NaScZrO<sub>4</sub> (#26)
functional: r²SCAN
E<sub>form</sub>: -3.4 eV per atom